Simulation summary

Sr6CuRu2O12 (C2/m) by r2SCAN → F_vib(50 K) 53 meV per atom, F_vib(100 K) 51 meV per atom, F_vib(200 K) 38 meV per atom, F_vib(298 K) 17 meV per atom, F_vib(600 K) -86 meV per atom, F_vib(1000 K) -279 meV per atom
HfO2 (C2/m), (100) surface plane, d_slab = 10.3 Å by PBEsol → surface EA 2.9 eV [expt.: HfO2 (phase not stated): surface electron affinity = 2.5 eV]
ScGa2 (P6/mmm) by r2SCAN → g(E_F) 0.37 per eV per atom
Ga2AlN3 (Imm2), at a temperature of 300 K by r2SCAN → intragranular κ_lat along the a axis (grain size 100 nm) 50 W/(m K), lattice thermal conductivity κ_L of an individual 100 nm crystallite along the b axis 27 W/(m K), κ_L ∥ c (within one 100 nm grain) 30 W/(m K)
La3As2Cl2 (R-3m), (0001) surface plane by r2SCAN+D4 → surface energy γ 0.1 J/m^2
YPd4Ge2 (P4_2/mnm) by r2SCAN → mean Bader charge on yttrium atoms 1.80 e, mean Bader charge on palladium atoms -0.46 e, mean Bader charge on germanium atoms 0.02 e
BaRh2SnGe (I4mm) by r2SCAN → CIE 1976 lightness 74, CIELAB red-green coordinate a* 0.00, yellowness (b*) 0.00, C* (CIELAB color) 0.00
TiCu5 (Cmmm) by r2SCAN → 3d-projected local density of states at the Fermi level per eV per titanium atom 2.35, 3d-projected local density of states at the Fermi level per eV per copper atom 0.18
C3H3CuN2 (P2_1/c) by r2SCAN+rVV10 → number of electrons in occupied 1s states per H atom 0.6, H 1s-band center vs. VBM (occupied states) -6.68 eV
RuSb2Te (Immm) by r2SCAN+rVV10 → 4d-projected local density of states at the Fermi level per eV per ruthenium atom 0.054, 5s-projected local density of states at the Fermi level per eV per antimony atom 0.004, 5p-projected local density of states at the Fermi level per eV per antimony atom 0.040, 5s-projected local density of states at the Fermi level per eV per tellurium atom 0.009, 5p-projected local density of states at the Fermi level per eV per tellurium atom 0.071
CaMgAsCl (R-3m) by HSE06+BSE → binding energy of the lowest zero-momentum exciton 0.509 eV, 589 nm refractive index with excitonic contributions included 2.593
ordered Hf0.5Zr1.5Cu (P4mm) by PBEsol → density of states within about 0.2 eV of the Fermi energy 0.584 states/eV per atom, Hill shear modulus 51.39 GPa, VRH-averaged elastic modulus E 135.2 GPa, elastic tensor component C11 194.0 GPa, elastic tensor component C12 72.67 GPa, elastic tensor component C13 100.4 GPa
Im-3m Mo(110)/P4/nmm LaCuOS(001) interface by r2SCAN+rVV10 → minimum atom–atom distance between film and substrate 2.49 angstrom, dipole-induced potential shift at the interface 1.47 eV
WHfSe3Te (P3m1) by M06-SX → density of states within about 0.4 eV of the Fermi energy 0.173 states/eV per atom
WO3 (P4/nmm), electrons by r2SCAN + spin-orbit coupling (remark: The undoped crystal's own electrons and holes change the coefficient by 10 μV/K or more up to 10¹⁸ per cm³ at 900 K, and the second set's often at heavier doping and lower temperature too. Those values hang on the gap, and on giving electrons and holes the same relaxation time. r2SCAN usually makes a gap too narrow. HSE06 gives these bands a gap of 1.70 eV) → highest power factor normalised by the relaxation time at room temperature 14 ×10¹⁰ W/(m K² s), highest power factor normalised by the relaxation time at 600 K 28 ×10¹⁰ W/(m K² s), highest power factor normalised by the relaxation time at 900 K 40 ×10¹⁰ W/(m K² s)
tetragonal K2SnCl6 (P4/mnc) by r2SCAN and r2SCAN+rVV10 (remark: has imaginary modes) → ε_inf 2.83, optical index n 1.68, optical anisotropy Δn 0.007, below-bandgap Fresnel reflectance 0.065, electronic contribution to the polarizability 21.9 Å³ per formula unit, highest polar LO phonon frequency 338 1/cm [expt.: K2SnCl6 (I1_1 type, Fm-3m): refractive index = 1.6574 (at 589 nm)]